Simulation summary

| compound | space group | method | remark | result |
|---|---|---|---|---|
| gamma′-trinickel aluminide | Pm-3m | B3LYP | - | total magnetic moment 1.03 μB/formula unit |
| hexagonal NaCoPt2O6 | P63/mcm | r2SCAN meta-GGA | - | magnetic moment per formula unit 0.00 μB |
| tetragonal MnAu4Mg3 | I4/mmm | DFT-LDA | another spin order may be lower | total magnetic moment per formula unit 3.97 μB |
| triclinic BaLa2Hf(BO3)4 | P-1 | r2SCAN meta-GGA | - | magnetic moment 0.00 μB/formula unit |
| orthorhombic In11TiW12O48 | Cmmm | HSE06 hybrid DFT | the magnetic order is undecided | net magnetisation per formula unit 1.00 Bohr magnetons |
| tetragonal MgBeC | P4/nmm | r2SCAN+rVV10 | - | net moment 0.00 μB/formula unit |
| Rb2MnBr4 | P4/mmm | r2SCAN+U | - | net magnetic moment 0.00 μB/formula unit |
| GdPt2Ge2 | P4/nmm | r2SCAN meta-GGA | other calculations of this phase find no net moment | net magnetisation per formula unit 7.27 Bohr magnetons |
| rhombohedral KSnSb | R-3m | r2SCAN+rVV10 | - | magnetic moment 0.00 μB/formula unit |
| hexagonal TaNb2N3 | P63/mmc | r2SCAN meta-GGA | - | total magnetization 0.00 μB per formula unit |
| trigonal Li3SnP2 | P-3m1 | r2SCAN meta-GGA | - | total magnetization 0.00 μB per formula unit |
| NiRe2O6 | P21/c | r2SCAN meta-GGA | - | net moment 0.00 μB/formula unit |
| monoclinic technetium tetrabromide | P2/c | r2SCAN+rVV10 | - | magnetic moment 0.00 μB/formula unit |
| hexagonal Na2Ni3O7 | P63/m | r2SCAN+U | - | magnetic moment per formula unit 0.00 μB |
| tetragonal MgBeS2 | I-42d | r2SCANh | - | total spin moment 0.00 μB/formula unit |
| trigonal LiCoFeF6 | P321 | r2SCAN+U | - | magnetic moment 2.00 μB/formula unit |
| rhombohedral CdLa2VO6 | R-3 | MS-PBEl | another spin order may be lower | magnetic moment per formula unit 1.0 μB |
| tetragonal Li3Cu2Ag4Ga3 | I4/mmm | r2SCAN meta-GGA | - | net moment 0.00 μB/formula unit |
| monoclinic Ni7SnTa16O48 | C2/m | r2SCAN+U | - | magnetic moment 12.00 μB/formula unit |
| rhombohedral strontium fluoroiodide | R-3m | vdW-DF-cx | - | total magnetization 0.00 μB per formula unit |
| monoclinic Na4LiF5 | C2/m | DFT (PBE) | - | total magnetic moment per formula unit 0.00 μB |
| Pd3Cu | Fm-3m | DFT (PBE) | - | total spin moment 0.00 μB/formula unit |
| Cs3KSn4P4 | P63mc | r2SCAN meta-GGA | - | net moment 0.00 μB/formula unit |
| orthorhombic Ni5Si | Cmmm | r2SCAN+rVV10 | - | net magnetic moment 1.9 μB/formula unit |
| rhombohedral MnPbO3 | R-3 | vdW-DF-cx | - | total magnetic moment per formula unit 0.00 μB |
| rhombohedral FePt3 | R-3m | DFT (PBEsol) | another spin order may be lower | net moment per formula unit 3.58 μB |
| KCu3O2 | P-3m1 | r2SCAN meta-GGA | - | magnetic moment per formula unit 0.00 μB |
| cubic Ta3FeAl2C | Fd-3m | r2SCAN meta-GGA | - | net magnetic moment 0.00 μB/formula unit |
| cubic ZrMnRuRh | F-43m | r2SCAN meta-GGA | - | total magnetic moment per formula unit 4.43 μB |
| rhombohedral Mg3MnO4 | R-3m | r2SCAN+U | - | total magnetic moment 0.00 μB per formula unit |
| rhombohedral Bi6TeO12 | R-3 | r2SCAN+rVV10 | - | magnetic moment 0.00 μB per formula unit |
| tetragonal NdZn3Pb | I4mm | r2SCAN meta-GGA | 4f moments left out | magnetic moment 0.00 μB per formula unit |